Simulation summary

rutile TiO2 (space group P4_2/mnm, #136), uniaxial strain ∥ [100]: -1% by PBEsol -> mean high-frequency relative permittivity 7.966, mean long-wavelength refractive index 2.822 [expt.: unstrained TiO2 (rutile, P42/mnm): electronic permittivity = 7.37 (weighted mean over directions), refractive index = 2.7 (visible)]
Li1 Na1 O1 (space group Pnma, #62) by PBEsol -> mean high-frequency relative permittivity 2.992, mean long-wavelength refractive index 1.730
Ba2 Cl1 F3 (space group Pn-3m, #224) by PBEsol -> mean high-frequency relative permittivity 2.580, mean long-wavelength refractive index 1.606, optical anisotropy Δn (ne − no) 0.000
cubic Rb3Sb (space group Fm-3m, #225) by PBEsol (remark: doubtful) -> mean high-frequency relative permittivity 7.545, mean long-wavelength refractive index 2.747
Hf1 O4 Ti1 (space group P-42_1m, #113) by PBEsol -> mean high-frequency relative permittivity 6.154, mean long-wavelength refractive index 2.481, optical anisotropy Δn (ne − no) 0.141 [expt.: Hf1 O4 Ti1 (orthorhombic, Pbcn): refractive index = 2.08 (film, at 550 nm, as deposited, XPS Hf:Ti 0.48:0.52)]
Ca3 Ga3 Ge1 H3 Sn2 (space group R3, #146) by PBEsol (remark: doubtful) -> mean high-frequency relative permittivity 18.18, mean long-wavelength refractive index 4.264
half-Heusler HfPtGe by PBEsol (remark: doubtful) -> mean high-frequency relative permittivity 16.98, mean long-wavelength refractive index 4.121
O3 Sr1 Ti1 (space group R3m, #160) by PBEsol -> mean high-frequency relative permittivity 6.233, mean long-wavelength refractive index 2.497, optical anisotropy Δn (ne − no) -0.019 [expt.: O3 Sr1 Ti1 (Pm-3m): electronic permittivity = 6.1 (refractive index squared), refractive index = 2.4028 (at 600 nm); O3 Sr1 Ti1 (phase not stated): size of the birefringence = 0.001 (single crystal, 99% 18O-substituted, ferroelectric, approximate low-temperature maximum, zero field, rotating analyzer)]